Formula & Space group & Method & Remark & Result \\
\hline
MoV$_3$Ge$_8$ & Immm & r2SCAN & - & unit cell volume 350.9 Å³; number of atoms in the cell 24; volume per atom 14.62 Å³ \\
Ta$_7$Cu$_6$LuO$_{22}$ & P2/c & r2SCAN+U & - & unit cell volume 861.8 Å³; number of formula units Z 2; volume per atom 11.97 Å³ \\
HgY & Pm$\bar{3}$m & MACE-MPA-0 (machine-learned potential) & - & unit cell volume (2 atoms) 51.86 Å³ \\
C11H8F7N2O3PS & Pc & r2SCAN+rVV10 & - & unit cell volume 677.8 Å³; number of formula units Z 2; volume per atom 10.27 Å³ \\
ZnSn$_3$S$_4$ & P3m1 & PW91 & doubtful: it relaxed to a cell whose proportions differ from the given one's by over 8% & unit cell volume 237.6 Å³; number of formula units Z 1; volume per atom 29.70 Å³ \\
Al$_3$Ir$_2$ & I4/mmm & vdW-DF-cx & - & unit cell volume 139.5 Å³; number of formula units Z 2 \\
ordered Hf$_{0.5}$Zr$_{0.5}$N & P6$_3$/mmc & r2SCAN & - & unit cell volume 94.96 Å³; number of atoms in the cell 8 \\
TlSe (thallium monoselenide) & I4/mcm & r2SCAN & - & unit cell volume (32 atoms) 893.1 Å³; volume per atom 27.91 Å³ \\
CoNiAg4 & P4/mmm & r2SCAN & - & unit cell volume 90.94 Å³; number of atoms in the cell 6; volume per atom 15.16 Å³ \\
TiCs$_2$ClBr$_5$ & I4mm & PBEsol & - & unit cell volume (18 atoms) 590.1 Å³ \\
Eu2Au4ZnGaIn2 & C222 & PBEsol & - & unit cell volume 436.2 Å³; number of formula units Z 2 \\
SnBrI & Pnma & vdW-DF2 & - & unit cell volume 480.8 Å³; number of atoms in the cell 12; volume per atom 40.07 Å³ \\
SnTe2 & P-3m1 & optPBE-vdW & - & unit cell volume (Z = 1) 97.79 Å³ \\
Al$_2$SSe$_2$ & I4$_1$md & PET-OMAD-S+D3(BJ) (machine-learned potential) & - & unit cell volume 509.1 Å³; number of atoms in the cell 20 \\
GaLiAu & F$\bar{4}$3m & LDA & - & unit cell volume 211.3 Å³; number of formula units Z 4 \\
VCr$_2$I$_6$ & Pnnm & r2SCAN+U+rVV10 & - & unit cell volume 587.5 Å³; number of atoms in the cell 18 \\